LuScZnIn (I4/mmm, No. 139)
functional: r2SCAN+SOC
volume: 21.4 Å³/atom

GdAlO3 (Pm-3m)
functional: r²SCAN
elastic constant (C11): 401 GPa
elastic constant (C12): 132 GPa
elastic constant (C44): 167 GPa

Al2O3 (C2/m, No. 12), at T = 300 K
functional: r²SCAN
lattice thermal conductivity (a): 11 W/(m K)
lattice thermal conductivity (b): 14 W/(m K)
lattice thermal conductivity (c): 16 W/(m K)
experimental value: Al2O3 (corundum, R-3c): thermal conductivity 0.3 W/(cm K) (in the basal plane, 298 K); Al2O3 (sapphire, R-3c): thermal conductivity 40 W/(m K) (single crystal, along c, 298 K)

AuO(OH) (P-1, No. 2)
functional: HSE06
computed least direct gap: 2.76 eV
computed band gap with spin-orbit coupling: 2.41 eV
computed least direct gap with spin-orbit coupling: 2.80 eV

Ba2AuP (Fm-3m)
functional: GGA-PBEsol
hole mass (harmonic mean over directions): 0.214 m_e
shear modulus (Hill average): 25.10 GPa
Young's modulus (Hill average): 63.27 GPa
elastic constant C11: 84.19 GPa
elastic constant C12: 23.87 GPa

Ag2Cu2TiS4 (I-42m, No. 121), p-type carriers
functional: HSE06 + spin-orbit coupling
Seebeck coefficient at 900 K (doping 1e+18 per cm³): 770 μV/K
Seebeck coefficient at 900 K (doping 1e+19 per cm³): 572 μV/K
Seebeck coefficient at 900 K (doping 1e+20 per cm³): 375 μV/K
Seebeck coefficient at 900 K (doping 1e+21 per cm³): 187 μV/K

PbZn4S3Se2 (C2/m, No. 12)
functional: HSE06
computed band gap: 0.66 eV

Ag2ReBr6 (R-3, No. 148)
functional: r2SCAN+rVV10
volume: 26.8 Å³/atom

non-crystalline Hf37.4O38.2N24.4
functional: r2SCAN+rVV10
remark: a learned potential made the glass
mean Born charge (Hf): 4.90 e
mean Born charge (N): -3.30 e
mean Born charge (O): -2.70 e

P42/mnm IrO2(100) on Pmc21 AlGaN2(100) [wurtzite (11-20)]
functional: r2SCAN+rVV10
remark: this method failed a lab check: work of separation
work of separation: 2.53 J/m²

Li5InSe4 (Pmmn, No. 59)
functional: r²SCAN
energy of formation: -1.25 eV/atom

Ag(001) on C(001) (diamond structure)
functional: r2SCAN+rVV10
remark: this method failed its lab check
work of separation: 1.74 J/m²
work of adhesion (at most twice the metal's surface energy): 1.74 J/m²
contact angle: 70 degrees
experimental value: Ag on C (diamond): work of adhesion 0.45 J/m² (1273 K, liquid metal, contact angle)